a-Zr–Zn (80 at.% Zr and 20 at.% Zn) by r2SCAN (remark: a learned potential made the glass) => density ρ 6.665 g cm⁻³, mean coordination number 12.14, mean bond distance 3.118 Å, formation energy relative to the pure elements -0.008 eV per atom